orthorhombic Al3Ag [Pmmn, No. 59], (100) face, 4.4 Å thick film by DFT-PBEsol -> surface formation energy 1.13 J/m²